Simulation summary

We ran PET-MAD-S 1.6 (machine-learned potential) on Rb2AgNbS4 [Fddd] and found that its volume of the conventional unit cell is 1924 Å³ and its number of formula units Z is 8. We ran HSE on KBaBi [Pnma] and found that its volume of the conventional unit cell (12 atoms) is 517.9 Å³.